Computed values

We ran DFT (r2SCAN) on yttrium nickel borocarbide (space group I4/mmm, No. 139) and found that its thermal pressure coefficient along the a axis at 300 K is 5.1 MPa/K, its thermal pressure slope ∂P$_{th}$/∂T along b at 300 K is 5.1 MPa/K and its c-axis thermal pressure coefficient at 300 K is 3.1 MPa/K.